First-principles data

Ba2 Ga3 In4 Sn1 (P-4m2) by r2SCAN => position of the reflectivity dip 570 nm, minimum reflectance of the dip 59 %
TaNiIr (P63/mmc) by r2SCAN => position of the reflectivity dip 580 nm, minimum reflectance of the dip 42 %
N1 Y3 Zn1 (Pnma) by r2SCAN => position of the reflectivity dip 480 nm, minimum reflectance of the dip 43 %
Al3 Cu1 Ni2 Sc3 (P-62m) by r2SCAN => position of the reflectivity dip 670 nm, minimum reflectance of the dip 53 %
Al2 Ga1 Mg1 Sr1 (Imm2) by r2SCAN => position of the reflectivity dip 470 nm, minimum reflectance of the dip 51 %
Mg1 Nb1 Zn6 (P4/mmm) by r2SCAN => position of the reflectivity dip 520 nm, minimum reflectance of the dip 55 %
YMg2Au4Sn (R-3m) by r2SCAN => position of the reflectivity dip 670 nm, minimum reflectance of the dip 62 %
Zr2SiP3 (P-4m2) by r2SCAN => position of the reflectivity dip 720 nm, minimum reflectance of the dip 44 %
Ag2 Au4 Ca3 (C2/m) by r2SCAN => position of the reflectivity dip 750 nm, minimum reflectance of the dip 53 %
Cu1 La2 Zn1 (P4/mmm) by r2SCAN => position of the reflectivity dip 660 nm, minimum reflectance of the dip 55 %
L21 ScCu2Ga by r2SCAN => position of the reflectivity dip 420 nm, minimum reflectance of the dip 38 %
ScZrRhCu (F-43m) by r2SCAN => position of the reflectivity dip 460 nm, minimum reflectance of the dip 29 %
AlB2 (P6/mmm) by r2SCAN => position of the reflectivity dip 390 nm, minimum reflectance of the dip 28 %
HfRhSn (F-43m) by r2SCAN => position of the reflectivity dip 460 nm, minimum reflectance of the dip 46 %
Cu2 S1 Se3 Sn1 Zn1 (Cm) by r2SCAN => position of the reflectivity dip 460 nm, minimum reflectance of the dip 24 %
As1 Se1 U1 (P4/nmm) by r2SCAN => position of the reflectivity dip 510 nm, minimum reflectance of the dip 28 %